Calculated properties

r2SCAN+rVV10 gives triclinic C12H14O4S3 (P-1) a calculated least direct gap of 2.82 eV.
r2SCAN+rVV10 predicts that orthorhombic Ag2GeSbSe4 (Pmn21) has a mean Bader basin volume (Ag) of 18.7 Å³, a mean Bader basin volume (Ge) of 17.8 Å³, a mean Bader basin volume (Sb) of 21.5 Å³ and a mean Bader basin volume (Se) of 25.2 Å³.
r2SCAN meta-GGA gives orthorhombic Y2NiTe (Cmcm) an electrons per atom (filled shells, Y 4d) of 2.1, a band centre from the Fermi level (filled shells, Y 4d) of -2.22 eV, an electrons per atom (filled shells, Ni 3d) of 8.9, a band centre from the Fermi level (filled shells, Ni 3d) of -1.77 eV, an electrons per atom (filled shells, Te 5s) of 1.7 and a band centre from the Fermi level (filled shells, Te 5s) of -12.18 eV.
r2SCAN meta-GGA gives monoclinic RuPS (P21) a r2SCAN gap without the coupling of 1.11 eV.
r2SCAN+rVV10 predicts that C12H13BrO3 (P21) has an elastic constant (C11) of 17.2 GPa, an elastic constant (C12) of 12.6 GPa, an elastic constant (C13) of 9.7 GPa, an elastic constant (C22) of 24.2 GPa, an elastic constant (C23) of 10.9 GPa and an elastic constant (C33) of 19.2 GPa.
r2SCAN meta-GGA gives tetragonal Y2FeZn (P4/mmm) a density of 5.65 g/cm³.
r2SCAN meta-GGA gives the Si 2p core level of alpha-dicobalt silicide (reference: silicon, in space group 227) a binding energy from the Fermi level of 99.06 eV, a binding energy shift of 0.27 eV, an initial state part of the shift of 0.38 eV and a screening part of the shift of -0.11 eV.
r2SCAN meta-GGA predicts that Laves phase KBi2 has a density of 7.03 g/cm³, a cohesive energy of 2.16 eV/atom and a states at Fermi level of 0.39 per eV per atom.
r2SCAN meta-GGA predicts that amorphous Ni-Ti-Ta-N (12 at.% Ti, 11 at.% Ta and 9 at.% N, balance Ni) (remark: a learned potential made the glass) has a density of 9.52 g/cm³.
r2SCAN+rVV10 gives monoclinic KPbTaSe4 (P21/m) an electrons per atom (filled shells, K 3p) of 6.0, a band centre from the valence band top (filled shells, K 3p) of -13.19 eV, an electrons per atom (filled shells, Pb 6s) of 2.0, a band centre from the valence band top (filled shells, Pb 6s) of -6.90 eV, an electrons per atom (filled shells, Pb 6p) of 1.5 and an electrons per atom (filled shells, Ta 5d) of 3.7.
vdW-DF-cx gives monoclinic Ga3PAsSb (Cm) a calculated band gap of 0.35 eV.
AM05 gives rhombohedral In4Al4SbAs7 (R3m) (remark: doubtful: it includes the strain energy of another functional's geometry) an energy of formation of -0.24 eV/atom.
r2SCAN meta-GGA predicts that monoclinic Y5TiN6 (C2/m) has a mean Bader basin volume (Y) of 12.8 Å³, a mean Bader basin volume (Ti) of 8.8 Å³ and a mean Bader basin volume (N) of 15.2 Å³.
r2SCAN meta-GGA predicts that tetragonal ScTaCo2 (P4/mmm) has a magnetisation of 0.39 T and a spin polarisation at Fermi level of 75 %.
r2SCAN+rVV10 predicts that triclinic C8H12CuN6O6 (P-1) has an energy above hull of 362 meV/atom, a cohesive energy of 4.50 eV/atom and a density of 1.85 g/cm³.
r2SCAN+rVV10 gives tetragonal tungsten oxytetrafluoride (WOF4) (I4) a field gradient Vzz (F) of 7.07 ×10²¹ V/m² and a field gradient's asymmetry (F) of 0.23.